DFT results

Ti3Fe2Al [P4/mmm] by BEEF-vdW → density of states within about 0.4 eV of the Fermi level 0.854 states/eV per atom
SrZnGa [P6_3/mmc], Ni-on-Zn substitution (Ni_Zn), on 1 of 8 sublattice sites by r2SCAN (remark: doubtful: it relaxed to a cell whose proportions differ from the given one's by over 8%) → density of states within about 0.4 eV of the Fermi level 0.695 states/eV per atom
Sr2Ni2SnSi3 [Cm], -0.75% uniaxial strain along [100] by r2SCAN → density of states within about 0.4 eV of the Fermi level 0.415 states/eV per atom, energy relative to the unstrained cell 0.354 meV/atom, uniaxial stress, positive in tension -0.770 GPa
Th2CuAgAsPO2 [Pmm2], SL with (m, n) = (1, 1) by TPSS → density of states within about 0.4 eV of the Fermi level 0.045 states/eV per atom
Nb2PtNi [P4/mmm] by r2SCAN+rVV10 → density of states within about 0.4 eV of the Fermi level 0.687 states/eV per atom
Ag8In2Sb [C2/m] by r2SCAN → density of states within about 0.4 eV of the Fermi level 0.274 states/eV per atom
theta-TaN [P-6m2], Pd substituting for Ta, 1 in 18 by HISS → density of states within about 0.4 eV of the Fermi level 0.086 states/eV per atom
Mo2V2S3Se5 [P3m1] by rev-vdW-DF2 → density of states within about 0.4 eV of the Fermi level 0.357 states/eV per atom, spin polarisation near the Fermi level -14.32 %, largest spin moment on one atom 0.786 μB
BaPt3 [R-3m] by BEEF-vdW → density of states within about 0.4 eV of the Fermi level 0.480 states/eV per atom
AlGaTe2 [P4/mmm], 3 + 3 superlattice by PBEsol → density of states within about 0.4 eV of the Fermi level 0.418 states/eV per atom
Zn2HgTe3 [I2_12_12_1] by PBEsol → density of states within about 0.4 eV of the Fermi level 0.057 states/eV per atom, energy of mixing from ZnTe and HgTe in the P6422 structure 9.496 meV/atom
Sc4NiPt3Cu4Sn4 [P-43m] by r2SCAN → density of states within about 0.4 eV of the Fermi level 0.335 states/eV per atom